Computed values

We ran DFT-r2SCAN on rhombohedral KInS2 (space group R-3m) and found that its me* is 0.29 m0. We ran r2SCAN+rVV10 on Ca5Al2Sb6 (space group Pbam) and found that its distance to the convex hull is 0.0 meV atom⁻¹, its cohesive energy Ec is 3.66 eV atom⁻¹, its ρ is 4.35 g/cm³ and its E_form (SOC) is -0.947 eV atom⁻¹. Measurements on it find a density of 4.31 g/cm³ (theoretical density from unit cell). When hexagonal Ho5Si3B (space group P6_3/mcm) is calculated with DFT-r2SCAN, the DOS(EF) is 0.73 per eV per atom. We ran DFT-r2SCAN on CaY2Cu6 (space group P6/mmm) and found that its NN Cu–Cu separation is 2.40 Å, its minimum yttrium–copper bond distance d_min is 3.03 Å and its minimum calcium–copper bond distance d_min is 3.04 Å.